Formula; Symmetry; Functional; Remark; Formation enthalpy [eV atom⁻¹]
Ti2CSi; Pmc2_1; vdW-DF3-opt2; -; -0.53
LiSiGeAs3; Cc; DFT-LDA; doubtful: it includes the strain energy of another functional's geometry; -0.15
RaRu2Xe5F22; Fmmm; r²SCAN; -; -1.55
In9Ga2Bi; P4/mmm; r²SCAN; -; 0.06
MoP2; Pa-3; GGA-PBEsol; -; 0.22
BaPtAgSn2; P4/nmm; r²SCAN; -; -0.67
Sr3Br5Cl; P2/m; r²SCAN+rVV10; -; -2.45
ordered Hf2.5Zr2.5Ga3; Amm2; r²SCAN; -; -0.56
Pt2AuZn7; P3m1; r²SCAN; -; -0.31
ZrTi2Pt3Si3; P3m1; WC; doubtful: it includes the strain energy of another functional's geometry; -0.99
Y3CBr5; P-1; r²SCAN+rVV10; -; -1.82
Sr3Pd6Sn2; Im-3m; r²SCAN; -; -0.67
K3CdCr2Cl9; P-3m1; r²SCAN+U+rVV10; -; -1.69
Cu3W2O9; Pnma; r²SCAN+U; -; -1.56
ScPd5Zn4; P4/mmm; r²SCAN; -; -0.65
AgTi4(PO4)6; P-1; r²SCAN; -; -2.61